We ran r2SCAN+rVV10 on W<sub>3</sub>Te<sub>2</sub>Se<sub>4</sub> (space group P3m1) and found that its convex hull distance ΔE<sub>hull</sub> is 50 meV per atom, its cohesive energy of the solid is 4.95 eV atom⁻¹, its ρ<sub>calc</sub> is 9.04 g/cm^3 and its formation enthalpy with spin-orbit coupling is -0.371 eV atom⁻¹.
When HfZrBi (space group Pnma) is calculated with optB88-vdW, the density of electronic states g(E) within roughly 0.4 eV on either side of the Fermi level is 0.788 states/eV per atom.
When Zr<sub>2</sub>H<sub>3</sub>Se (space group P-3m1) is calculated with PBEsol, the magnetic moment per atom is 0.00 μB/atom.
We ran PBEsol on LiYbO<sub>2</sub> (space group I4<sub>1</sub>/amd) (remark: 4f levels left out) and found that its computed bandgap is 4.54 eV.
When Ag migration by the interstitial mechanism in BaSr2Ag4 (space group Immm) (path: the easiest that leads in all three directions) is calculated with r2SCAN on a learned potential's paths, the activation energy for migration in all three dimensions is 0.76 eV.
When Li2HgGeS2Se2 (space group Fmm2) is calculated with LDA, the ΔE<sub>f</sub> is -0.74 eV atom⁻¹.
We ran r2SCAN on the (110) surface of V2Mo (space group I4/mmm) (10.6 Å film) and found that its mean NN distance is 2.549 Å, its film thickness t from the outermost nuclear positions is 8.592 Å and its shortest interatomic contact is 2.499 Å.
We ran r2SCAN on Nb<sub>3</sub>Pd<sub>2</sub> (space group I4/mmm) and found that its intraband plasma frequency is 5.74 eV, its rms electron group velocity at E<sub>F</sub> is 5.12 ×10⁵ m/s, its figure of merit ρ<sub>0λ</sub> is 8.24 ×10⁻¹⁶ Ω m², its plasma frequency along the direction where it is lowest is 5.06 eV, its highest plasma frequency ω<sub>p</sub> in any direction is 6.05 eV and its ρ<sub>0λ</sub> along the best axis is 7.03 ×10⁻¹⁶ Ω m².